Simulation summary

crystal & space group & functional & remark & result \\
\hline
double perovskite Sr2AlSbO6 & - & r2SCAN meta-GGA & has imaginary modes & largest imaginary phonon frequency -51 cm^-1; phonon cut-off frequency ν_max 823 cm^-1 \\
CuCoF4 & Cmmm & r2SCAN+U & has imaginary modes & largest imaginary phonon frequency -163 cm^-1; phonon cut-off frequency ν_max 571 cm^-1; highest zone-center longitudinal optical phonon frequency 568 cm^-1 \\
antiperovskite manganese nickel nitride & - & r2SCAN meta-GGA & has imaginary modes & largest imaginary phonon frequency -45 cm^-1; phonon cut-off frequency ν_max 668 cm^-1 \\
Ba2CuF6 & I4/mmm & r2SCAN meta-GGA & has imaginary modes & largest imaginary phonon frequency -271 cm^-1; phonon cut-off frequency ν_max 578 cm^-1; highest zone-center longitudinal optical phonon frequency 577 cm^-1 \\
Ba3Ti2VO9 & C2/m & r2SCAN+U & has imaginary modes & largest imaginary phonon frequency -113 cm^-1; phonon cut-off frequency ν_max 759 cm^-1; highest zone-center longitudinal optical phonon frequency 744 cm^-1 \\
Sr4CaAu2O8 & I4/mmm & r2SCAN meta-GGA & has imaginary modes & largest imaginary phonon frequency -37 cm^-1; phonon cut-off frequency ν_max 621 cm^-1; highest zone-center longitudinal optical phonon frequency 610 cm^-1 \\
NH5VSe2O7 & P21/m & r2SCAN+U & has imaginary modes & largest imaginary phonon frequency -610 cm^-1; phonon cut-off frequency ν_max 3450 cm^-1; highest zone-center longitudinal optical phonon frequency 3450 cm^-1 \\
(NH4)2VO(P2O7) & P4bm & r2SCAN+U+rVV10 & has imaginary modes & largest imaginary phonon frequency -196 cm^-1; phonon cut-off frequency ν_max 3539 cm^-1; highest zone-center longitudinal optical phonon frequency 3539 cm^-1 \\